CsAuBr₂ in No. 12 | optB88-vdW | cell volume V (Z = 2) 449.0 Å³ | volume per atom 56.12 Å³
ScTiInC in P-6m2 | DFT (PBEsol) | cell volume V 129.2 Å³ | number of atoms in the cell 8 | volume per atom 16.15 Å³